Computed values

Hf2SnP (R3m)
functional: r²SCAN
Hf 5d electron count per atom (filled states): 3.2
occupied Hf 5d band center relative to the Fermi level: -3.04 eV
Sn 5s electron count per atom (filled states): 1.4
occupied Sn 5s band center relative to the Fermi level: -7.80 eV
Sn 5p electron count per atom (filled states): 2.8
occupied Sn 5p band center relative to the Fermi level: -2.97 eV

RbPb2Cl5 (P21/c)
functional: vdW-DF-cx
formation energy: -1.5 eV atom⁻¹

NiSi3P4 (I-42m), for T = 300 K
functional: r²SCAN
cutoff frequency for 50% of the phonon heat transport in 100 nm grains: 122 1/cm
cutoff frequency for 90% of the phonon heat transport in 100 nm grains: 228 1/cm

YFe2B2C (I4/mmm)
functional: r²SCAN
reflectance at 450 nm: 50 %
reflectance at 550 nm: 54 %
reflectance at 633 nm: 52 %
reflectance at 650 nm: 51 %

α-quartz GeO2 (P3121), Si on Ge's site next to a vacancy of O
functional: PBE0
remark: Si_Ge–v_O(+2) may not be converged
E_bind (energy released on pairing) for Si_Ge (q = 0) + V_O (q = +2) -> (Si_Ge–V_O) (q = +2): -0.10 eV

SrCoSi6 (P4/mmm)
functional: LDA
formation energy: -0.3 eV atom⁻¹

Y3PTe2 (C2/m)
functional: r2SCAN+rVV10
C11: 129 GPa
C12: 37.4 GPa
C13: 51.7 GPa
C22: 130 GPa
C23: 51.5 GPa
C33: 115 GPa

Y2NiRh3 (P63/mmc)
functional: r²SCAN
saturation magnetization: 0.098 T
spin polarization at the Fermi level: -20 %

NaLi3(NO3)4 (R32)
functional: r²SCAN
conduction-band density-of-states effective mass: 4.4 m0
CB effective density of states at room temperature: 2.3e+20 cm^-3
energy distance from the lowest conduction band to the next: 0.41 eV
valence-band hole effective mass: 28 m0
valence band DOS mass: 14 m0
valence-band effective DOS at room temperature: 1.3e+21 cm^-3

PbTaNbO6 (P-31c)
functional: r²SCAN
CBM effective mass: 1.30 m0

Au3Sn6BiSb2 (C2/m), [001] axis strained uniaxially by -1.5%
functional: PET-OMat-S (machine-learned potential)
frequency of the lowest Γ-point optical mode (negative values denote imaginary frequencies): 40.40 1/cm

CuOsF6 (P-1)
functional: r2SCAN+U
modulus of rigidity: 21 GPa
E-modulus: 52 GPa

CuMnIO6 (P42nm)
functional: r²SCAN
electron mass m* in the basal (ab) plane: 2.4 m0
conduction-band effective mass along c: 47 m0

Ge3C5 (P1)
functional: MS-PBEl
remark: doubtful: it includes the strain energy of another functional's geometry
formation energy: 0.8 eV atom⁻¹

EuPd2Sb2 (P4/nmm)
functional: r²SCAN
Eu 5d PDOS at E_F (states/eV/Eu atom): 0.37
Eu 4f PDOS at E_F (states/eV/Eu atom): 0.76
Pd 4d PDOS at E_F (states/eV/Pd atom): 0.26
Sb 5s PDOS at E_F (states/eV/Sb atom): 0.058
Sb 5p PDOS at E_F (states/eV/Sb atom): 0.41

AuRuTe4 (P2/m), (001) surface, ending in half a plane of Au over Te
functional: r2SCAN+rVV10
half the trace of the surface stress tensor (tensile positive): 1.5 N/m